- K2NiF4-type MnSr$_2$O$_4$: GGA-PBE density 5.36 g/cm³, energy above the lowest-energy combination of other phases -12 meV/atom, cohesive energy (E$_{coh}$) 5.26 eV atom⁻¹
- příbramite (CuSbSe$_2$): r2SCAN+rVV10 density 6.07 g/cm³, energy above the lowest-energy combination of other phases -9 meV/atom, cohesive energy (E$_{coh}$) 3.33 eV atom⁻¹